First-principles data

Within DFT (r2SCAN), AlSbO4 (I41md) is found to have a unit-cell volume of 245.0 Å³ and a number of formula units Z of 4.

Within PET-MAD-S 1.6 (machine-learned potential), MgCd4Se2Te3 (I-4m2) is found to have a unit-cell volume of 639.2 Å³ and a number of atoms in the cell of 20.